r2SCAN + spin-orbit coupling run on perovskite CaZrS₃ in #62 finished: thermopower S (undoped, T = 900 K) = -234 uV/K
r2SCAN meta-GGA run on ScZrFeCo in #99 finished: ⟨q_Bader⟩(Sc) = 1.43 e, ⟨q_Bader⟩(Zr) = 1.25 e, ⟨q_Bader⟩(Fe) = -1.33 e, ⟨q_Bader⟩(Co) = -1.35 e
r2SCAN meta-GGA run on Na₄Ag₃Al₁₀Si₄ in #139 finished: calculated density = 3.20 g/cc, ΔE vs. competing phases = 15 meV atom⁻¹, total DOS at the Fermi energy = 0.16 per eV per atom
r2SCAN+rVV10 run on Cd₂Al₄SnGeAs₈ in #111 finished: magnetic moment = 0.00 μ_B/atom
r2SCAN meta-GGA run on Mg2GeO4 in Fd-3m finished: κph,a (300 K, r2SCAN BTE) = 34.30 W/mK, lattice thermal cond. κ_latt ∥ b (T = 300 K, r2SCAN, Boltzmann eq.) = 34.30 W/mK, lattice thermal conductivity along the c axis at 300 K (BTE, r2SCAN) = 34.30 W/mK, phonon MFP at 50% of cumulative κL at 300 K from the Boltzmann transport equation with r2SCAN = 116.7 nm, Tr(κL)/3 of the isotopically pure material at 300 K (BTE, r2SCAN functional) = 35.82 W/mK, four-phonon scattering rate of heat-carrying phonons normalized to their total rate at 300 K (Boltzmann equation, r2SCAN functional) = 2.0 %
r2SCAN+rVV10 run on Cu₂CdGeTeSe₃ in #8, (201̄) facet, terminated by Te over 2 Cu, from the bulk band edges finished: E_vac − E_VBM = 5.40 eV
DFT (PBEsol) run on LaAu₄Ga₃ in #123, neutral gold-on-gallium antisite defect (8-fold site), 32-atom supercell finished: electronic density of states near the Fermi level (within about 0.4 eV) = 0.451 states/eV per atom
r2SCAN with HSE06 band edges run on ErBi₂O₄Cl in #123, tin on the bismuth site, under the most favorable growth conditions for the defect finished: defect formation energy ΔHD,q (q = 0, EF = EV) = 1.23 eV, defect formation energy ΔHD,q (q = -1, EF = EV) = 2.96 eV
r2SCAN meta-GGA run on amorphous Fe₇₀Nb₈B₂₂ alloy (remark: a learned potential made the glass) finished: mass density (ρ) = 7.434 g/cc, formation energy E_f = 0.009 eV per atom
r2SCAN meta-GGA run on Ag2AlSbS4 in P1 finished: formation energy relative to the convex hull = 92 meV atom⁻¹, atomisation energy per atom = 3.46 eV per atom, calculated density = 4.48 g/cc, DFT+SOC formation energy = -0.492 eV per atom
DFT (PBEsol) run on MnFeAl12 in Amm2, neutral Al vacancy (next to 9 Al and 2 Mn), 28-atom cell, from the pure elements finished: E_form = 1.98 eV
r2SCAN+rVV10 run on BaInSb in #156 finished: m*_DOS (electrons) = 1.7 m_0, electron effective density of states (Nc) at 300 K = 5.4e+19 cm⁻³, energy separation between the two lowest conduction bands = 0.71 eV, hole eff. mass = 0.27 m_0, mdh* = 1.3 m_0, VB effective density of states at 300 K = 3.7e+19 cm⁻³
MACE-MPA-0 (machine-learned potential) run on Rb2Cu2TeSe in Amm2 finished: bulk modulus = 14 GPa
r2SCAN+U run on CsFeF₄ in #129 finished: m*_DOS (electrons) = 31 m_0, electron effective density of states (Nc) at 300 K = 4.3e+21 cm⁻³, splitting between the lowest CB and the next like-spin CB = 0.00 eV, hole eff. mass = 5.9 m_0, mdh* = 11 m_0, VB effective density of states at 300 K = 8.7e+20 cm⁻³
r2SCAN meta-GGA run on ZrNi3Zn9 in C2/m finished: unscreened Drude plasma energy = 3.68 eV, lowest bare plasma energy over all polarisations = 3.48 eV, lowest volume plasmon energy Ep = 13.44 eV, plasmonic figure of merit −ε′/ε″ at 633 nm = 0.25, solar absorptance of an opaque sample = 36 %, visible light transmittance of a 10 nm film = 26 %
r2SCAN+rVV10 run on La₄SbTe₂Se in #10, evaluated at temperature T = 300 K finished: median mean free path of heat carriers = 60 nm, thermal-conductivity-weighted median phonon group velocity = 2.2 km/s, median relaxation time of heat-carrying phonons = 25 ps
HSE06 hybrid DFT run on SrCa2YPt in P4/mmm, neutral Sr vacancy, 30-atom cell, from the pure elements (remark: doubtful: it includes the strain energy of another functional's geometry) finished: E_form = 0.92 eV
DFT (PBEsol) run on CuTaAl₆ in #123 finished: ΔHf = -0.10 eV per atom
r2SCAN meta-GGA run on Li4Sc3InS8 in R-3m finished: electron occupation of the 3d subshell per scandium atom = 1.6, electron occupation of the 5s subshell per indium atom = 0.9, barycentre of the filled part of the In 5s band referenced to the valence band edge Ev = -6.25 eV, electron occupation of the 5p subshell per indium atom = 1.6, electron occupation of the 3p subshell per sulfur atom = 5.0, barycentre of the filled part of the S 3p band referenced to the valence band edge Ev = -1.96 eV
HSE06 hybrid DFT run on SnGe6 in R-3m, neutral H interstitial, 42-atom cell, Ge-rich (remark: doubtful: it includes the strain energy of another functional's geometry) finished: E_form = 1.49 eV
HSE06 + spin-orbit coupling run on InI in #63, hole-type charge carriers finished: Seebeck coefficient S at T = 300 K and doping concentration 1e+18 cm⁻³ = 401 uV/K, Seebeck coefficient S at T = 300 K and doping concentration 1e+19 cm⁻³ = 213 uV/K, Seebeck coefficient S at T = 300 K and doping concentration 1e+20 cm⁻³ = 86 uV/K, Seebeck coefficient S at T = 300 K and doping concentration 1e+21 cm⁻³ = 22 uV/K
r2SCAN+rVV10 run on wurtz-stannite AgCd₂GaS₄ finished: calculated density = 4.76 g/cc, ΔE vs. competing phases = 0 meV atom⁻¹, atomisation energy per atom = 3.34 eV per atom [lab value: density = 4.7557 g/cm³ (orthorhombic, X-ray density)]
r2SCAN meta-GGA run on Cr₃GaC in #221 finished: ΔHf = 0.00 eV per atom
r2SCAN + spin-orbit coupling run on Sc2Rh5SiB2 in P4/mbm, holes (remark: The undoped crystal's own electrons and holes change the coefficient by 10 μV/K or more up to 10²¹ per cm³ at 300 K, up to 10²¹ at 600 K and up to 10²¹ at 900 K, and the second set's often at heavier doping and lower temperature too. Those values, of which some even have their sign reversed, hang on the overlap, and on giving electrons and holes the same relaxation time. r2SCAN can close a real gap. HSE06 gives these bands no gap) finished: Seebeck coefficient S at T = 600 K and doping concentration 1e+18 cm⁻³ = -22 uV/K, Seebeck coefficient S at T = 600 K and doping concentration 1e+19 cm⁻³ = -22 uV/K, Seebeck coefficient S at T = 600 K and doping concentration 1e+20 cm⁻³ = -23 uV/K, Seebeck coefficient S at T = 600 K and doping concentration 1e+21 cm⁻³ = -29 uV/K
r2SCAN meta-GGA run on Rb2Pa(BO3)2 in R-3m finished: electron occupation of the 4p subshell per rubidium atom = 5.9, barycentre of the filled part of the Rb 4p band referenced to the valence band edge Ev = -12.70 eV, electron occupation of the 6d subshell per protactinium atom = 1.4, barycentre of the filled part of the Pa 6d band referenced to the valence band edge Ev = -6.73 eV, electron occupation of the 5f subshell per protactinium atom = 1.8, barycentre of the filled part of the Pa 5f band referenced to the valence band edge Ev = -2.24 eV
DFT (PBEsol) run on WP2 in Cmc21, +6.75% shear strain between [010] and [100] finished: electronic density of states near the Fermi level (within about 0.2 eV) = 0.179 states/eV per atom, orientationally averaged unscreened plasma frequency = 2.262 eV, product of resistivity and electron mean free path, averaged over directions = 41.90 10⁻¹⁶ Ω m², strain energy = 27.83 meV atom⁻¹, τ = 9.077 GPa
r2SCAN meta-GGA run on La2Rh5B4 in Fmmm finished: volume-normalised absorption cross-section of a small spherical particle in water over 400–700 nm = 15 μm²/μm³, volume-normalised absorption cross-section of a small spherical particle in water over 700–1350 nm = 4.5 μm²/μm³
HSE06 hybrid DFT run on Sr₂RuO₅ in #15 finished: computed Eg (direct) = 1.78 eV, calculated density = 5.55 g/cc
r2SCAN meta-GGA run on Ag2Ga5Al5 in C2/m finished: electron occupation of the 3p subshell per aluminum atom = 2.0, centre of gravity of the occupied Al 3p states with respect to the Fermi energy = -4.51 eV
r2SCAN+U run on VₓTi₁₋ₓO₂ (x = 0.75) in #12, chemically disordered alloy finished: mixing enthalpy = 4.8 meV atom⁻¹, regular-solution coefficient of the mixing energy = 0.077 eV per shared site, total spin moment per atom = 0.25 μ_B/atom, calculated density = 3.93 g/cc, V/V_Vegard − 1 = 0.4 %
r2SCAN+rVV10 run on Ba₄RhAg in #15 finished: plasma energy = 1.26 eV, root mean square (RMS) electron velocity on the Fermi surface = 2.64 ×10⁵ m/s, interconnect figure of merit ρλ = 86.7 ×10⁻¹⁶ Ω m², smallest intraband plasma frequency = 1.16 eV, largest principal plasma frequency = 1.36 eV, ρλ product along the best axis = 72.3 ×10⁻¹⁶ Ω m²
r2SCAN+rVV10 run on Tl₃CrSb₂Se₆ in #12 finished: electron occupation of the 6s subshell per thallium atom = 1.9, barycentre of the filled part of the Tl 6s band referenced to the valence band edge Ev = -5.35 eV, electron occupation of the 6p subshell per thallium atom = 1.0, electron occupation of the 3d subshell per chromium atom = 4.7, barycentre of the filled part of the Cr 3d band referenced to the valence band edge Ev = -2.64 eV, electron occupation of the 5s subshell per antimony atom = 1.9